DFT results

MACE-MPA-0 (machine-learned potential) gives LiSc2NbO6 (R3) a shear modulus (Hill average) of 58.23 GPa, a Young's modulus (Hill average) of 144.3 GPa, an elastic constant C11 of 211.2 GPa, an elastic constant C12 of 83.66 GPa, an elastic constant C13 of 34.57 GPa and an elastic constant C33 of 136.8 GPa.

PET-OMat-S (machine-learned potential) gives the Fe-Sn compound Fe5Sn (No. 12) a shear modulus (Hill average) of 67.18 GPa, a Young's modulus (Hill average) of 172.2 GPa, a Poisson's ratio (Hill average) of 0.282, a longitudinal speed of sound in a polycrystal of 5.122 km/s, a transverse speed of sound in a polycrystal of 2.824 km/s and an elastic Debye temperature of 397.7 K.

MACE-MPA-0 (machine-learned potential) gives Al3B2P3Sb2 (No. 160) a shear modulus (Hill average) of 33.62 GPa, a Young's modulus (Hill average) of 89.84 GPa, an elastic constant C11 of 132.0 GPa, an elastic constant C12 of 62.72 GPa, an elastic constant C13 of 67.71 GPa and an elastic constant C33 of 169.0 GPa.

SevenNet-l3i5 (machine-learned potential) gives Rb2ZnI3Cl (Immm) a shear modulus (Hill average) of 3.04 GPa, a Young's modulus (Hill average) of 8.42 GPa, a Poisson's ratio (Hill average) of 0.384, a longitudinal speed of sound in a polycrystal of 2.025 km/s, a transverse speed of sound in a polycrystal of 0.880 km/s and an elastic Debye temperature of 86.98 K.

PET-MAD-S 1.6 (machine-learned potential) gives Li2TlI3 (P-4m2) a shear modulus (Hill average) of 6.21 GPa, a Young's modulus (Hill average) of 16.52 GPa, an elastic constant C11 of 28.36 GPa, an elastic constant C12 of 7.88 GPa, an elastic constant C13 of 11.71 GPa and an elastic constant C33 of 26.31 GPa.

PET-OMat-S (machine-learned potential) predicts that Mn2Pd3Au6 (C2/m) has a shear modulus (Hill average) of 39.18 GPa, a Young's modulus (Hill average) of 106.9 GPa, a Poisson's ratio (Hill average) of 0.365, a longitudinal speed of sound in a polycrystal of 3.542 km/s, a transverse speed of sound in a polycrystal of 1.635 km/s and an elastic Debye temperature of 215.0 K.

PET-OMat-S+D3(BJ) (machine-learned potential) gives CaMg2NP (No. 123) a shear modulus (Hill average) of 67.90 GPa, a Young's modulus (Hill average) of 161.8 GPa, an elastic constant C11 of 181.9 GPa, an elastic constant C12 of 64.87 GPa, an elastic constant C13 of 29.02 GPa and an elastic constant C33 of 179.9 GPa.

PET-OMAD-S (machine-learned potential) gives scandium palladium antimonide (ScPd6Sb) (No. 123) a shear modulus (Hill average) of 66.47 GPa, a Young's modulus (Hill average) of 175.2 GPa, an elastic constant C11 of 273.0 GPa, an elastic constant C12 of 90.41 GPa, an elastic constant C13 of 120.8 GPa and an elastic constant C33 of 233.4 GPa.

GFN1-xTB (tight binding) predicts that the Rh-Cd compound Rh7Cd (No. 225) has a shear modulus (Hill average) of 89.23 GPa, a Young's modulus (Hill average) of 229.9 GPa, an elastic constant C11 of 262.2 GPa, an elastic constant C12 of 140.3 GPa, an elastic constant C44 of 115.2 GPa and a Poisson's ratio (Hill average) of 0.288.

PET-MAD-S 1.6 (machine-learned potential) predicts that ordered CaS0.25Se0.75 (No. 166) has a shear modulus (Hill average) of 35.99 GPa, a Young's modulus (Hill average) of 88.02 GPa, an elastic constant C11 of 98.06 GPa, an elastic constant C12 of 26.63 GPa, an elastic constant C13 of 33.94 GPa and an elastic constant C33 of 91.10 GPa.

PET-OMAD-S (machine-learned potential) gives the Sc-Zr-Zn compound ScZr2Zn (No. 119) (remark: doubtful: the cell is unstable against strain in DFT) a shear modulus (Hill average) of 38.01 GPa, a Young's modulus (Hill average) of 98.04 GPa, an elastic constant C11 of 107.7 GPa, an elastic constant C12 of 77.46 GPa, an elastic constant C13 of 49.30 GPa and an elastic constant C33 of 132.2 GPa.

PET-OMat-S (machine-learned potential) gives AgGe2As3 (No. 44) a shear modulus (Hill average) of 21.61 GPa, a Young's modulus (Hill average) of 57.20 GPa, a Poisson's ratio (Hill average) of 0.324, a longitudinal speed of sound in a polycrystal of 3.957 km/s, a transverse speed of sound in a polycrystal of 2.021 km/s and an elastic Debye temperature of 230.5 K.

PET-OMAD-S (machine-learned potential) predicts that Hf2PdAu3 (P4mm) has a shear modulus (Hill average) of 53.72 GPa, a Young's modulus (Hill average) of 145.4 GPa, an elastic constant C11 of 193.0 GPa, an elastic constant C12 of 168.8 GPa, an elastic constant C13 of 116.9 GPa and an elastic constant C33 of 304.1 GPa.

PET-OMat-S (machine-learned potential) gives Cs2Rb2NaAg3S4 (Fmm2) a shear modulus (Hill average) of 11.45 GPa, a Young's modulus (Hill average) of 28.90 GPa, a Poisson's ratio (Hill average) of 0.262, a longitudinal speed of sound in a polycrystal of 2.822 km/s, a transverse speed of sound in a polycrystal of 1.604 km/s and an elastic Debye temperature of 174.1 K.

PET-OMAD-S (machine-learned potential) gives Mg3Cu2Pb (P4/mmm) a shear modulus (Hill average) of 23.07 GPa, a Young's modulus (Hill average) of 60.82 GPa, an elastic constant C11 of 90.24 GPa, an elastic constant C12 of 39.12 GPa, an elastic constant C13 of 41.68 GPa and an elastic constant C33 of 76.91 GPa.

r2SCAN predicts that rubidium barium arsenide (RbBaAs) (No. 189) (on the lattice of KBaAs) has a shear modulus (Hill average) of 10.83 GPa, a Young's modulus (Hill average) of 29.24 GPa, an elastic constant C11 of 46.56 GPa, an elastic constant C12 of 30.68 GPa and an elastic constant C13 of 20.86 GPa.